Simulation summary

Formula  Theory  Computed difference between the minimum direct gap and the fundamental gap with the optimally tuned hybrid functional [eV]
rosiaite-type calcium metaantimonate  an optimally tuned hybrid (PBE-based, with a spin-orbit correction)  0.31